Calculated properties

Task: estimate the HSE03 result for Nb<sub>3</sub>O<sub>10</sub>V (P1, triclinic).
Answer: cell volume (Z = 1) 297.5 Å³

Q: What does DFT-LDA give for ordered Hf<sub>0.75</sub>Zr<sub>0.25</sub>S<sub>1.5</sub>Se<sub>0.5</sub> (Pm, monoclinic)?
A: The cell volume (12 atoms) is 253.5 Å³ and the volume per atom is 21.12 Å³.

Task: estimate the r2SCAN+U+rVV10 result for Li4Fe3GaO8 (R-3m).
Answer: cell volume (hexagonal axes, 48 atoms) 431.0 Å³ and volume per atom 8.980 Å³

Task: estimate the r2SCAN meta-GGA result for AcAl<sub>4</sub>PtSi<sub>2</sub> (P4/mmm, tetragonal).
Answer: cell volume (Z = 1) 151.5 Å³ and volume per atom 18.94 Å³

Q: What does HSE06 hybrid DFT give for GePPd<sub>2</sub>Sr (I4mm, tetragonal)?
A: The cell volume (10 atoms) is 186.4 Å³ and the volume per atom is 18.64 Å³.

Task: estimate the DFT (PBEsol) result for K2PdCl4 (P4/mmm).
Answer: cell volume (7 atoms) 199.7 Å³

Task: estimate the r2SCAN meta-GGA result for Ag<sub>2</sub>Se<sub>2</sub>Sr (P-3m1, trigonal).
Answer: cell volume 124.2 Å³, number of formula units Z 1 and volume per atom 24.84 Å³

Q: What does SevenNet-l3i5 (machine-learned potential) give for Mg4Cr4P4BrCl3 (Imm2)?
A: The cell volume (32 atoms) is 756.2 Å³.

Task: estimate the DFT (PBEsol) result for Cd3HgTeS3 (Cm).
Answer: cell volume 433.6 Å³ and number of atoms in the cell 16

Task: estimate the MS2 result for ordered GeS<sub>0.2</sub>Te<sub>0.8</sub> (R-3m, rhombohedral).
Answer: cell volume (hexagonal axes, 30 atoms) 724.6 Å³

Q: What does r2SCAN meta-GGA give for Ge2Sb2Te5 (Cm)?
A: The cell volume (18 atoms) is 572.4 Å³ and the volume per atom is 31.80 Å³.

Q: What does DFT-LDA give for Mo<sub>4</sub>Si<sub>3</sub>W (I4/mcm, tetragonal)?
A: The cell volume (Z = 4) is 443.7 Å³.

Q: What does r2SCAN+rVV10 give for FeGa<sub>5</sub>Hf (P4/mmm, tetragonal)?
A: The cell volume is 108.8 Å³ and the number of formula units Z is 1.

Task: estimate the r2SCAN meta-GGA result for NiRh<sub>3</sub>Y<sub>2</sub> (R-3m, rhombohedral).
Answer: cell volume (hexagonal axes, Z = 3) 304.6 Å³ and volume per atom 16.92 Å³

Task: estimate the SCAN0 result for K2BaSnI6 (R3).
Answer: cell volume (hexagonal axes, 30 atoms) 1455 Å³ and volume per atom 48.49 Å³

Q: What does r2SCAN meta-GGA give for La3Pt2Sn4 (C2/m)?
A: The cell volume is 477.0 Å³ and the number of atoms in the cell is 18.

Task: estimate the DFT (PBEsol) result for Al<sub>2</sub>HfO<sub>6</sub>Sr (P4/mmm, tetragonal).
Answer: cell volume (Z = 1) 99.50 Å³

Task: estimate the r2SCAN meta-GGA result for CrFe<sub>2</sub>Ge<sub>2</sub>Sn (Amm2, orthorhombic).
Answer: cell volume 194.4 Å³, number of formula units Z 2 and volume per atom 16.20 Å³

Q: What does r2SCAN meta-GGA give for N<sub>4</sub>SiZr<sub>2</sub> (Fddd, orthorhombic)?
A: The cell volume (Z = 8) is 668.1 Å³.

Task: estimate the r2SCAN+rVV10 result for Co<sub>2</sub>NbTe<sub>6</sub> (C2/m, monoclinic).
Answer: cell volume (108 atoms) 2587 Å³ and volume per atom 23.95 Å³

Task: estimate the DFT-LDA result for calcia (CaO).
Answer: cell volume 105.9 Å³ and number of atoms in the cell 8

Task: estimate the MACE-MPA-0 (machine-learned potential) result for AlGa<sub>2</sub>Hf<sub>2</sub>W (C2/m, monoclinic).
Answer: cell volume (Z = 2) 203.7 Å³

Task: estimate the B3LYP result for As<sub>3</sub>B<sub>3</sub>GaSb (P3m1, trigonal).
Answer: cell volume 140.2 Å³ and number of atoms in the cell 8

Q: What does r2SCAN+D3(BJ) give for ZrTiS2Se2 (C2/m)?
A: The cell volume is 265.7 Å³ and the number of formula units Z is 2.